Simulation summary

[PET-OMat-S+D3(BJ) (machine-learned potential)] ordered In0.4Al0.6N in I-4m2: volume = 12.3 Å³/atom
[DFT-r2SCAN] crystalline Ti3ZrN4/a-HfO2 interface, with 7 O/nm² at the interface (remark: a learned potential made the glass): electrode work function (WF) after interface cleavage = 5.793 eV
[r2SCAN+rVV10] AlTe (aluminum monotelluride) in P-6m2: density of states effective mass for electrons = 2.3 m0, Nc at 300 K = 8.6e+19 cm^-3, CB1–CB2 separation = 0.00 eV, valence-band hole effective mass = 0.41 m0, valence-band density-of-states effective mass = 0.72 m0, effective density of states in the valence band at 300 K = 1.5e+19 cm^-3
[DFT-r2SCAN] NiAuSn in F-43m: density of states at the Fermi energy = 0.50 per eV per atom
[DFT-r2SCAN] Al3Ga4MgLa2 in P-4m2: ratio of absorption cross-section to particle volume for a small sphere suspended in water at wavelengths of 400 to 700 nm = 11 μm²/μm³, ratio of absorption cross-section to particle volume for a small sphere suspended in water at wavelengths of 700 to 1350 nm = 4.5 μm²/μm³
[DFT-r2SCAN] Al6Ru5Mg in Immm: bulk modulus B0 = 186 GPa
[DFT-HSE06] V2CaRb3O8 in C2/m: largest absolute integrated magnetization in any O atomic sphere = 0.41 μ_B
[r2SCAN+rVV10] PtS2 in R-3m, at 600 K: κ_lat = 47 W m⁻¹ K⁻¹, lattice thermal conductivity without isotope scattering = 48 W m⁻¹ K⁻¹, lattice thermal conductivity at a grain size of 100 nm = 20 W m⁻¹ K⁻¹, thermal diffusivity α (lattice only) = 23 mm²/s, volumetric specific heat at constant volume = 2.02 MJ/(m³ K), heat-capacity-weighted anharmonic linewidth-to-frequency ratio in percent = 0.63
[DFT-r2SCAN] HfCdF6 in Fm-3m (remark: without LO-TO splitting): highest optical phonon frequency at Γ = 670 cm^-1
[DFT-r2SCAN] Nb7Ru6B8 in P6/m: bulk modulus B0 = 291 GPa
[DFT-r2SCAN] (101)-oriented Al2Ru3FeTa2 surface in P-4m2, spin-paired calculation (remark: may be polar): surface energy σ = 3.52 J m⁻²
[DFT-HSE06] CaZrTi2O7 in P-1: calculated energy gap = 4.66 eV
[DFT-HSE06] Ca3SeC3 in P-6m2, -0.75% uniaxial strain parallel to [0001]: lowest zone-centre optic mode frequency (negative when imaginary) = 89.01 cm^-1
[DFT-r2SCAN] K3InF6 in Pn-3: E_f = -2.98 eV atom⁻¹
[r2SCAN+SOC] GaCuTeS in Cc, conduction-band electrons: (PF/τ)_max (300 K) = 7.8 ×10¹⁰ W/(m K² s), (PF/τ)_max (600 K) = 28 ×10¹⁰ W/(m K² s), (PF/τ)_max (900 K) = 50 ×10¹⁰ W/(m K² s)
[DFT-r2SCAN] NbMnRuSi in F-43m: magnetic moment per atom = 0.00 μB per atom